Ta₇C₃ (#12), partner: Zn(0001)
functional: r2SCAN
r²SCAN adhesion energy per unit area on zinc (0001): 2.97 J/m²
r2SCAN wetting ratio with Zn(0001): 3.81

Sr₂Ir(OH)₈ (#14)
functional: r2SCAN
hole eff. mass (c direction): 5.8 mₑ
hole effective mass along b: 36 mₑ

high-pressure clinoenstatite (magnesium metasilicate), Si antisite on the Mg site (Si_{Mg}), site 4e at 0 0.1 0.25
functional: r2SCAN with HSE06 band edges
remark: further charges may be stable
trap level Et − Ev (+2/0): 4.80 eV
trap depth Ec − Et (+2/0): 1.84 eV

amorphous HfSiO₄–largely disordered CaNb interface, interfacial oxygen 7 nm⁻²
functional: r2SCAN with HSE06 band edges
remark: a learned potential made the glass; doubtful
p-type barrier height: 5.142 eV

VP₂O₇ (#1)
functional: DSH
calculated widest DOS gap near the Fermi level EF: 7.970 eV
calculated electronic gap between occupied and empty levels: 7.970 eV
max. atomic spin moment ms: 0.850 Bohr magnetons

Mg₅Ni₂Ga₁₂ (#65)
functional: r2SCAN
reflectance at a wavelength of 450 nm: 70 %
reflectance at a wavelength of 550 nm: 72 %
reflectance at a wavelength of 633 nm: 72 %
reflectance at a wavelength of 650 nm: 71 %

NZP-type cesium zirconium phosphate
functional: r2SCAN
ε∞: 2.98
lattice contribution to the static dielectric constant: 6.46
refractive index n: 1.73
Δn: 0.044
reflectance in the transparent region below the gap: 0.071
electronic part of the polarisability (αel): 25.6 Å³ per formula unit

C₁₄H₁₅NOS (#7)
functional: r2SCAN+rVV10
elastic stiffness C11: 38.4 GPa
elastic stiffness C12: 13.3 GPa
elastic stiffness C13: 8.9 GPa
elastic stiffness C22: 15.6 GPa
elastic stiffness C23: 7.8 GPa
elastic stiffness C33: 16.5 GPa

interface of InAlP (In fraction 0.625) with Al₀.₁₈₇₅Ga₀.₈₁₂₅As₀.₈₇₅P₀.₁₂₅, coherently strained to (001)-oriented GaAs
functional: HSE06 + spin-orbit coupling
CBO (Al₀.₁₈₇₅Ga₀.₈₁₂₅As₀.₈₇₅P₀.₁₂₅ relative to In₀.₆₂₅Al₀.₃₇₅P): -0.078 eV
VBO (In₀.₆₂₅Al₀.₃₇₅P relative to Al₀.₁₈₇₅Ga₀.₈₁₂₅As₀.₈₇₅P₀.₁₂₅): -0.472 eV
calculated Eg(In₀.₆₂₅Al₀.₃₇₅P): 2.185 eV
calculated Eg(Al₀.₁₈₇₅Ga₀.₈₁₂₅As₀.₈₇₅P₀.₁₂₅): 1.635 eV

V3O5F (Pmn21)
functional: r2SCAN+U
RMS atomic displacement (F, a axis, 298 K): 0.074 Å
square root of the b-axis mean-square displacement of F at 298 K: 0.088 Å
rms thermal displacement of F atoms parallel to c at 298 K: 0.086 Å

CrNi₂Pd (#123)
functional: r2SCAN
unscreened Drude plasma energy: 4.94 eV
position of the lowest plasmon resonance: 10.16 eV
−ε′/ε″ (633 nm): 0.49
solar absorptance of an opaque sample: 32 %
luminous transmittance of a 10 nm thick film: 26 %
energy width ΔE of the hyperbolic window: 0.00 eV

Sr₃Mn₂TiO₉ (#164)
functional: r2SCAN+U and HSE06
static dielectric constant κ: 53.7

ordered ScNi₂Si₀.₅Ge₀.₅C (#38)
functional: r2SCAN
cell volume per atom: 12.4 Å³/atom

Ba₂SrLu₄O₉ (#155), at 10 GPa
functional: PBEsol
hole conductivity effective mass (directional harmonic mean): 0.998 mₑ

orthorhombic tridymite (SiO2) (C2221)
functional: PBEsol
calculated energy gap: 5.59 eV
expt.: SiO2 (α-quartz, P3121): band gap = 8.9 eV

TaRu₂In (#225)
functional: PET-OMAD-S (machine-learned potential)
shear modulus (VRH average): 112.7 GPa
polycrystalline Young's modulus (Hill): 290.5 GPa
C11: 360.6 GPa
C12: 163.5 GPa
C44: 123.3 GPa
Poisson's ratio (Hill): 0.289

NaMgMoF₆ (#163)
functional: r2SCAN+U
average spin moment ms per Mo site including the moments it induces: 3 Bohr magnetons

Ti₂Ir₂NiCuAl₂ (#115)
functional: r2SCAN
phonon contribution to the basal-plane electrical resistivity at room temperature: 54.72 μΩ·cm
e-ph resistivity at room temperature (I ∥ c): 64.72 μΩ·cm
electron-phonon coupling parameter: 0.635
electron mean free path at room temperature: 2.101 nm

CsHgI (#164)
functional: r2SCAN+rVV10
calculated lowest direct energy gap with spin–orbit effects: 2.06 eV

cesium europium bromide (#62)
functional: r2SCAN+rVV10
depth of the other spin channel's band edge below the valence band maximum: 3.86 eV
energy of the other spin channel's band edge above the conduction band minimum: 0.17 eV

Y₂PbSnGe₂ (#59)
functional: r2SCAN
cell volume per atom: 24.8 Å³/atom

ordered Ba₀.₇₅Sr₀.₂₅S (#123)
functional: r2SCAN+rVV10
principal EFG component Vzz at the Sr site: -2.45 ×10²¹ V/m²
asymmetry parameter of the electric field gradient at Sr: 0.00
Sr quadrupolar coupling magnitude: 18.1 MHz
Sr NQR frequency ν_NQR (highest line): 3.01 MHz

NiAu₂Si (#139)
functional: HSE06
minimum optical phonon frequency ω_min at the Γ point (imaginary modes negative): -81.35 1/cm

YbB₂O₄ (#60), at 300 K
functional: r2SCAN
κ-weighted median phonon group velocity for transport along the most conductive direction: 4.4 km/s